Crystal	Space group	Functional	Result
rhombohedral GaAl$_{4}$As$_{4}$Sb	R3m, #160	r²SCAN+D3(BJ)-ATM	cell volume (hexagonal axes, 30 atoms) 712.9 Å³
LiGaSSe	Pmn21	DFT (PBEsol)	cell volume (8 atoms) 173.6 Å³
rhombohedral PtB$_{2}$SiO$_{6}$	R$\bar{3}$, #148	CHGNet 0.3.0 (machine-learned potential)	cell volume (hexagonal axes) 272.7 Å³; number of atoms in the cell 30
monoclinic Cu$_{2}$SiO$_{3}$	C2, #5	DFT (r2SCAN)	cell volume 1886 Å³; number of atoms in the cell 144
tetragonal V$_{3}$Cu$_{2}$	I4/mmm, #139	DFT (PBEsol)	cell volume 123.3 Å³; number of atoms in the cell 10
orthorhombic In$_{2}$AlAs$_{3}$	Imm2, #44	DFT (PBEsol)	cell volume 314.2 Å³; number of atoms in the cell 12
wadeite-type Rb$_{2}$SnSi$_{3}$O$_{9}$	-	hybrid DFT (HSE06)	cell volume (Z = 2) 431.4 Å³
TiPdGe	P4/nmm	DFT (PBEsol)	cell volume 93.09 Å³; number of atoms in the cell 6
triclinic PuC$_{10}$O$_{2}$N$_{2}$H$_{10}$Cl$_{4}$	P$\bar{1}$, #2	r²SCAN+rVV10	cell volume (29 atoms) 361.3 Å³
B1 lithium bromide	-	PBE+D3	cell volume 155.6 Å³; number of atoms in the cell 8
orthorhombic ZrHf$_{4}$N$_{5}$	Immm, #71	PET-OMAD-S (machine-learned potential)	cell volume 229.0 Å³; number of atoms in the cell 20
tetragonal Sc$_{3}$Pt$_{2}$Mg	P4/mmm, #123	MACE-MPA-0 (machine-learned potential)	cell volume (Z = 1) 116.7 Å³